Compound, Symmetry, Functional, Average ε_∞, "n_avg (long-wavelength limit, mean over directions)", Extraordinary minus ordinary refractive index
LuGaF6, R-3, EV93, 2.119, 1.456, 0.008